{"formula": "NiAs-type MgTe", "sg": "P6_3/mmc, No. 194", "xc": "DFT-LDA", "unit-cell volume [Å³]": 103.6, "number of formula units Z": 2}
{"formula": "Ta3Ru", "sg": "Pm-3n, No. 223", "xc": "rev-vdW-DF2", "volume of the unit cell [Å³]": 135.7, "number of atoms in the cell": 8, "volume per atom [Å³]": 16.96}
{"formula": "Fe2AgSe2", "sg": "I4/mmm, No. 139", "xc": "PET-OMat-S (machine-learned potential)", "unit cell volume [Å³]": 179.1, "number of atoms in the cell": 10}
{"formula": "TiSi", "sg": "Cmmm, No. 65", "xc": "GGA-PBEsol", "unit-cell volume [Å³]": 56.40, "number of atoms in the cell": 4, "volume per atom [Å³]": 14.10}